Calculated properties

Formula & Space group & Case & Method & Remark & Result \\
\hline
BeHgZn2S4 & R3m & - & r²SCAN & - & calculated band gap 1.4 eV \\
VTaSr2O6 & P21/c & - & r²SCAN+U & - & field gradient Vzz (Sr) -2.16 ×10²¹ V/m²; field gradient's asymmetry (Sr) 0.14; quadrupole coupling size (Sr) 15.9 MHz; highest NQR line (Sr) 2.65 MHz; field gradient Vzz (Ta) -11.9 ×10²¹ V/m²; field gradient's asymmetry (Ta) 0.63 \\
InSbSe2 & C2/m & - & GGA-PBEsol & - & volume 30 Å³/atom \\
potassium oxopentachloromolybdate(V) & Pnma & (011) surface plane, top layer KCl, then Cl and OCl & r²SCAN+rVV10 & - & surface energy 0.2 J/m2 \\
ZnNi2Ge & P4/mmm & - & r²SCAN & - & plasma frequency 6.61 eV; rms Fermi velocity 6.81 ×10⁵ m/s; resistivity times mean free path 7.90 ×10⁻¹⁶ Ω m²; lowest plasma frequency 6.30 eV; highest plasma frequency 7.19 eV; resistivity times mean free path along best axis 7.39 ×10⁻¹⁶ Ω m² \\
AlCu2BSe4 & I-4 & electrons as charge carriers & r²SCAN + spin-orbit coupling & - & Seebeck coefficient at 900 K (doping 1e+18 per cm³) -634 μV/K; Seebeck coefficient at 900 K (doping 1e+19 per cm³) -441 μV/K; Seebeck coefficient at 900 K (doping 1e+20 per cm³) -274 μV/K; Seebeck coefficient at 900 K (doping 1e+21 per cm³) -140 μV/K \\
AlZn2Pd4Ca & R-3m & - & r²SCAN & - & electrons per atom (filled shells, Pd 4d) 9.5; band centre from the Fermi level (filled shells, Pd 4d) -3.32 eV; electrons per atom (filled shells, Zn 3d) 10; band centre from the Fermi level (filled shells, Zn 3d) -7.34 eV; electrons per atom (filled shells, Al 3p) 2.4; band centre from the Fermi level (filled shells, Al 3p) -3.98 eV \\
NZP-type rubidium zirconium phosphate & - & - & r²SCAN & - & rms displacement at 298 K (O, c) 0.110 Å; rms displacement at 298 K (O, perpendicular to c) 0.117 Å \\
Al2Ru2La2C & C2/m & - & r²SCAN & - & volume 20 Å³/atom \\
WC-type MoP (10-11)/hcp Os (10-11) & - & - & r²SCAN+rVV10 & - & work of separation 5.10 J/m²; shortest distance across 2.38 Å; contact potential -1.17 eV \\
yttrium metaborate & Ibam & point defect V_B, on the 4b lattice site at 0.5, 0, 0.25 & r²SCAN with HSE06 band edges & further charges may be stable & transition level above valence band (+2/+1) 0.54 eV; transition level below conduction band (+2/+1) 6.39 eV; transition level above valence band (+1/0) 1.24 eV; transition level below conduction band (+1/0) 5.69 eV; transition level above valence band (-2/-3) 3.21 eV; transition level below conduction band (-2/-3) 3.71 eV \\
Cs3Bi2Cu3O6 & R-3m & - & r²SCAN+rVV10 & - & volume 22 Å³/atom \\
cubic ZrO2 (111) (distorted by relaxation)/hexagonal WN (0001) & - & - & r²SCAN+rVV10 & it rests on a soft mode; an idealized interface; this method failed its lab check & inverse interface capacitance with relaxed ions -0.4 m²/F; added equivalent oxide thickness with relaxed ions -0.1 Å \\
Al2Ir2MnTi2Mg & P-4m2 & - & r²SCAN & - & Neel temperature 476 K; mean field temperature 655 K; Curie Weiss temperature -206 K; magnon bandwidth 106 meV; fastest magnon speed 32 km/s \\
Pu7SeBr12 & R-3 & - & r²SCAN+U & - & volume 35 Å³/atom \\
Bi2AcO4Br & P4/mmm & - & r²SCAN & - & distance to the next valence band 0.33 eV \\
Ru3ZrC & Pm-3m & free holes & r²SCAN + spin-orbit coupling & The undoped crystal's own electrons and holes change the coefficient by 10 μV/K or more up to 10²¹ per cm³ at 300 K, up to 10²¹ at 600 K and up to 10²¹ at 900 K, and the second set's often at heavier doping and lower temperature too. Those values hang on the overlap, and on giving electrons and holes the same relaxation time. r2SCAN can close a real gap. HSE06 gives these bands no gap & Seebeck coefficient at 900 K (doping 1e+18 per cm³) 2 μV/K; Seebeck coefficient at 900 K (doping 1e+19 per cm³) 2 μV/K; Seebeck coefficient at 900 K (doping 1e+20 per cm³) 2 μV/K; Seebeck coefficient at 900 K (doping 1e+21 per cm³) 2 μV/K \\
Ga2Mg(0001) & P63/mmc & top layer Ga, then Ga & r²SCAN & - & work function 4.2 eV \\
Rh2Sr5 & C2/c & - & r²SCAN & - & shear modulus 14.0 GPa; Young's modulus 35.8 GPa; Poisson ratio 0.28; density 4.46 g/cm³; hydrostatic bulk modulus 26.8 GPa; universal anisotropy index 0.38 \\
PtNi4La2Ge3 & P-4m2 & - & r²SCAN & - & formation energy -0.7 eV/atom \\
VY2O5 & C2/c & V 2p3/2 level & r²SCAN+U & - & binding energy from the valence band top 516.17 eV \\
Hf3O3N2 & Cm & point defect S_N, Wyckoff position 2a (0.82, 0, 0.06) & r²SCAN with HSE06 band edges & - & zero phonon line (hole capture at charge 0) 3.80 eV; relaxation energy (hole capture at charge 0) 0.96 eV; mean phonon energy (hole capture at charge 0) 51 meV; lower bound on the Huang Rhys factor (hole capture at charge 0) 18.8; classical barrier to nonradiative capture (hole capture at charge 0) 2.11 eV; emission peak if radiative (hole capture at charge 0) 2.84 eV \\
AgScSSe & Cm & - & r²SCAN & - & lowest optical phonon at the zone centre (negative if imaginary) 51.88 cm⁻¹ \\
barium zinc oxysulfide(100) & Pca21 & 9.4 Å slab & r²SCAN & - & surface electron affinity 1.9 eV \\
HgCd3Se2STe & Cm & - & SG4 & - & lowest optical phonon at the zone centre (negative if imaginary) 18.52 cm⁻¹ \\
NbRuO4 & I41md & - & r²SCAN & - & mean Bader charge (Ru) 1.65 e; mean Bader charge (Nb) 2.78 e; mean Bader charge (O) -1.11 e \\
vanadium disulfide & R-3m & +1.6% biaxial (0001) strain at constant perpendicular cell length & HSE06+D3(BJ) & - & net magnetic moment 0.3 μB/atom \\
BiAs3Se6 & P21/m & - & r²SCAN+rVV10 & - & electron mass (along b) 0.13 m_e; electron mass (at 9° from the normal to the bc plane) 0.38 m_e; electron mass (at 9° from c) 1.4 m_e \\
CoNd2BaO5 & Immm & - & r²SCAN+U & - & bulk modulus 130 GPa \\
ScNa2CsCl6 & R3 & - & GGA-PBEsol & - & bulk modulus 16 GPa \\
Rh4CoCr3 & I4/mmm & - & r²SCAN & - & shear modulus 118 GPa; Young's modulus 294 GPa; Poisson ratio 0.25; density 9.81 g/cm³; hydrostatic bulk modulus 194 GPa; universal anisotropy index 0.69 \\
Hf7Ca2O16 & R-3 & point defect H_i, under the most favorable growth conditions for the defect & r²SCAN with HSE06 band edges & further charges may be stable & formation energy with Fermi level at valence band top (charge +1) -1.75 eV; formation energy with Fermi level at valence band top (charge -1) 5.04 eV \\